According to r²SCAN+rVV10, the hexagonal YSi<sub>2</sub> (10-10)/RuAl (110) interface has a work per unit area to separate the interface into two free surfaces of 3.76 J m-2, a shortest film–substrate distance of 2.22 angstrom and a work function of YSi<sub>2</sub> minus that of RuAl of -0.161 eV. According to r²SCAN+rVV10, the MnSb (10-10)/Li<sub>2</sub>AgSb (110) interface (remark: this method failed a lab check: work of separation) has a work per unit area to separate the interface into two free surfaces of 0.75 J m-2. According to r²SCAN+rVV10, the SrCaGe (100)/HoAuSn (100) interface has a work per unit area to separate the interface into two free surfaces of 1.29 J m-2, a shortest film–substrate distance of 2.52 angstrom and an interface dipole potential of -1.84 eV. At the r²SCAN+rVV10 level, In(101) on MoB(110) (α-MoB structure) shows a reversible work per unit area to separate the interface into two free surfaces of 2.04 J m-2, a work of adhesion (lesser of the work of separation and twice the metal surface energy) of 1.03 J m-2, a θ<sub>c</sub> of 0 ° and a metal–substrate distance of 2.07 angstrom. At the r²SCAN+rVV10 level, the CoS<sub>2</sub> (100)/InGa<sub>3</sub>N<sub>4</sub> (010) [wurtzite (11-20)] interface (remark: this method failed a lab check: work of separation) shows a work per unit area to separate the interface into two free surfaces of 1.63 J m-2. According to r²SCAN+rVV10, the B (01-12)/HfO<sub>2</sub> (001) (Pbca) interface has a work per unit area to separate the interface into two free surfaces of 2.58 J m-2, a shortest film–substrate distance of 1.41 angstrom and an interface dipole potential of -0.06 eV. At the r²SCAN+rVV10 level, the La<sub>2</sub>O<sub>2</sub>Se (0001)/CaO (100) interface shows a work per unit area to separate the interface into two free surfaces of 0.900 J m-2, a shortest film–substrate distance of 2.36 angstrom and an interface dipole potential of 0.652 eV. At the r²SCAN+rVV10 level, I-42d AgGaTe2(110) on I-42d AgAlTe2(110) shows a work per unit area to separate the interface into two free surfaces of 0.842 J m-2, a shortest film–substrate distance of 2.62 angstrom and an interface dipole potential of -0.0310 eV. According to r²SCAN+rVV10, the Ir (100)/HfH<sub>2</sub> (101) interface has a work per unit area to separate the interface into two free surfaces of 4.93 J m-2, a shortest film–substrate distance of 2.64 angstrom and a work function of Ir minus that of HfH<sub>2</sub> of 1.96 eV. At the r²SCAN+rVV10 level, the MoN (10-10)/PrSF (001) interface (remark: this method failed a lab check: work of separation) shows a work per unit area to separate the interface into two free surfaces of 1.21 J m-2. At the r²SCAN+rVV10 level, P-6m2 NbN(10-11) on Fdd2 Ba3P4(010) (remark: this method failed a lab check: work of separation) shows a work per unit area to separate the interface into two free surfaces of 2.23 J m-2. According to r²SCAN+rVV10, P63/mmc Ti2AlC(0001) on Imm2 SrSi6N8(010) (remark: this method failed a lab check: work of separation) has a work per unit area to separate the interface into two free surfaces of 3.85 J m-2. According to r²SCAN+rVV10, the RhTe (10-10)/ThIr<sub>5</sub> (10-10) interface has a work per unit area to separate the interface into two free surfaces of 2.28 J m-2, a shortest film–substrate distance of 2.58 angstrom and a work function of RhTe minus that of ThIr<sub>5</sub> of 1.24 eV. According to r²SCAN+rVV10, R-3 ZnPtF6(01-12) on Fdd2 PtF4(100) has a work per unit area to separate the interface into two free surfaces of 0.68 J m-2, a shortest film–substrate distance of 2.00 angstrom and an interface dipole potential of -2.66 eV. According to r²SCAN+rVV10, the Cu<sub>3</sub>Ge (100)/Pb (111) interface has a work per unit area to separate the interface into two free surfaces of 1.40 J m-2, a shortest film–substrate distance of 2.67 angstrom and a work function of Cu<sub>3</sub>Ge minus that of Pb of 1.25 eV. At the r²SCAN+rVV10 level, the NdPO<sub>4</sub> (001)/LuVO<sub>4</sub> (100) interface shows a work per unit area to separate the interface into two free surfaces of 1.49 J m-2, a shortest film–substrate distance of 2.23 angstrom and an interface dipole potential of -0.38 eV. According to r²SCAN+rVV10, the VH<sub>2</sub> (111)/Cu<sub>2</sub>O (111) interface (remark: this method failed a lab check: work of separation) has a work per unit area to separate the interface into two free surfaces of 1.76 J m-2. At the r²SCAN+rVV10 level, the MoGe<sub>2</sub> (101)/YZn (100) interface shows a work per unit area to separate the interface into two free surfaces of 3.11 J m-2, a shortest film–substrate distance of 2.86 angstrom and a work function of MoGe<sub>2</sub> minus that of YZn of 1.46 eV. According to r²SCAN+rVV10, the PtCoO<sub>2</sub> (01-12)/Y<sub>2</sub>C (0001) interface has a work per unit area to separate the interface into two free surfaces of 3.80 J m-2, a shortest film–substrate distance of 2.16 angstrom and a work function of PtCoO<sub>2</sub> minus that of Y<sub>2</sub>C of 1.00 eV. At the r²SCAN+rVV10 level, Fm-3m CaF2(110) on P42/mnm Bi2MgO6(110) shows a work per unit area to separate the interface into two free surfaces of 0.914 J m-2, a shortest film–substrate distance of 2.11 angstrom and an interface dipole potential of -2.07 eV. According to r²SCAN+rVV10, the TaC (100)/TlAlF<sub>4</sub> (001) interface (remark: this method failed a lab check: work of separation) has a work per unit area to separate the interface into two free surfaces of 0.342 J m-2. At the r²SCAN+rVV10 level, Fm-3m LiCl(100) on P4/nmm LaSF(001) shows a work per unit area to separate the interface into two free surfaces of 0.246 J m-2, a shortest film–substrate distance of 2.68 angstrom and an interface dipole potential of -0.419 eV. At the r²SCAN+rVV10 level, the Ta<sub>2</sub>N (10-10)/IrGe (001) interface shows a work per unit area to separate the interface into two free surfaces of 3.64 J m-2, a shortest film–substrate distance of 2.28 angstrom and a work function of Ta<sub>2</sub>N minus that of IrGe of -0.62 eV. At the r²SCAN+rVV10 level, the ScAs (100)/body-centered cubic W (110) interface shows a work per unit area to separate the interface into two free surfaces of 2.79 J m-2, a shortest film–substrate distance of 2.55 angstrom and a work function of ScAs minus that of W of -0.608 eV. According to r²SCAN+rVV10, the VTc (100)/Al<sub>4</sub>CO<sub>4</sub> (010) interface (remark: this method failed a lab check: work of separation) has a work per unit area to separate the interface into two free surfaces of 2.02 J m-2. According to r²SCAN+rVV10, the PbTi<sub>3</sub>O<sub>7</sub> (100)/ScPdSb (110) interface has a work per unit area to separate the interface into two free surfaces of 1.32 J m-2, a shortest film–substrate distance of 1.95 angstrom and an interface dipole potential of -0.82 eV. According to r²SCAN+rVV10, the ferroelectric orthorhombic HfO<sub>2</sub> (100)/SrO (100) interface has a work per unit area to separate the interface into two free surfaces of 1.53 J m-2, a shortest film–substrate distance of 2.13 angstrom and an interface dipole potential of 2.96 eV. According to r²SCAN+rVV10, I4/mmm Ba4Sb2O(101) on Fm-3m BaTe(100) has a work per unit area to separate the interface into two free surfaces of 0.54 J m-2, a shortest film–substrate distance of 3.38 angstrom and an interface dipole potential of -0.74 eV. According to r²SCAN+rVV10, the Ag (111)/LaMg<sub>3</sub> (111) interface has a work per unit area to separate the interface into two free surfaces of 1.99 J m-2, a shortest film–substrate distance of 2.56 angstrom and a work function of Ag minus that of LaMg<sub>3</sub> of 0.723 eV. At the r²SCAN+rVV10 level, Cu (001) in contact with Si-terminated Mo<sub>3</sub>Si (110) shows a reversible work per unit area to separate the interface into two free surfaces of 3.46 J m-2, a work of adhesion (lesser of the work of separation and twice the metal surface energy) of 3.46 J m-2, a θ<sub>c</sub> of 45 ° and a metal–substrate distance of 1.64 angstrom. At the r²SCAN+rVV10 level, the Co<sub>2</sub>B (101)/Pd<sub>3</sub>Te<sub>2</sub> (010) interface shows a work per unit area to separate the interface into two free surfaces of 2.83 J m-2, a shortest film–substrate distance of 2.13 angstrom and a work function of Co<sub>2</sub>B minus that of Pd<sub>3</sub>Te<sub>2</sub> of -0.23 eV. According to r²SCAN+rVV10, the CuBSe<sub>2</sub> (101)/Cu<sub>3</sub>AsS<sub>4</sub> (010) interface has a work per unit area to separate the interface into two free surfaces of 0.628 J m-2, a shortest film–substrate distance of 2.15 angstrom and an interface dipole potential of -0.251 eV.